{"compound": "LiCm₂HO₃", "space_group": "Immm", "method": "PBEsol, harmonic", "upper edge of the PBEsol phonon spectrum [cm-1]": 1501, "PBEsol frequency of the most unstable phonon mode (negative, or 0 if no mode is unstable) [cm-1]": 0, "lowest Γ-point optical phonon frequency (PBEsol, negative if imaginary) [cm-1]": 73, "constant-volume heat capacity at 298 K (PBEsol, harmonic approximation) [k_B per atom]": 2.21}
{"compound": "magnesium ruthenium antimonide (MgRu₂Sb)", "space_group": "Fm-3m", "method": "PBEsol, harmonic", "upper edge of the PBEsol phonon spectrum [cm-1]": 319, "PBEsol frequency of the most unstable phonon mode (negative, or 0 if no mode is unstable) [cm-1]": 0, "lowest Γ-point optical phonon frequency (PBEsol, negative if imaginary) [cm-1]": 166, "constant-volume heat capacity at 298 K (PBEsol, harmonic approximation) [J/(mol K)]": 92.0, "PBEsol antimony phonon band center [cm-1]": 163, "PBEsol rms displacement of Sb along one axis at 298 K [angstrom]": 0.058}
{"compound": "rhombohedral GaF₃", "method": "PBEsol, harmonic", "upper edge of the PBEsol phonon spectrum [cm-1]": 642, "PBEsol frequency of the most unstable phonon mode (negative, or 0 if no mode is unstable) [cm-1]": 0, "lowest Γ-point optical phonon frequency (PBEsol, negative if imaginary) [cm-1]": 132, "constant-volume heat capacity at 298 K (PBEsol, harmonic approximation) [J/(mol K)]": 82.0, "expt.": "heat capacity 89.01 J/(mol K) (298 K)"}
{"compound": "potassium gallium hydride (KGaH₂)", "space_group": "Cmcm", "method": "PBEsol, harmonic", "upper edge of the PBEsol phonon spectrum [cm-1]": 1615, "PBEsol frequency of the most unstable phonon mode (negative, or 0 if no mode is unstable) [cm-1]": 0, "lowest optical phonon frequency at Γ (PBEsol, negative if imaginary) [cm-1]": 84, "constant-volume heat capacity at 298 K (PBEsol, harmonic approximation) [J/(mol K)]": 66.0, "PBEsol potassium phonon band center [cm-1]": 103, "PBEsol rms displacement of K along one axis at 298 K [angstrom]": 0.160}
{"compound": "Cs2AgYCl6", "space_group": "Fm-3m", "method": "PBEsol, harmonic", "upper edge of the PBEsol phonon spectrum [cm-1]": 309, "PBEsol frequency of the most unstable phonon mode (negative, or 0 if no mode is unstable) [cm-1]": 0, "lowest Γ-point optical phonon frequency (PBEsol, negative if imaginary) [cm-1]": 6, "constant-volume heat capacity at 298 K (PBEsol, harmonic approximation) [J/(mol K)]": 241, "DFT-PBEsol octahedral libration (tilt) frequency (imaginary values given as negative) [cm-1]": 6}